{"compound": "Al1 Cu1 S4 Zn2", "space_group": "Pmn2_1, orthorhombic", "system": "(110) surface", "method": "the study of adsorption in HSE06+D4 (starting from r2SCAN's structures)", "adsorption energy of CO by HSE06+D4 [eV]": -0.57}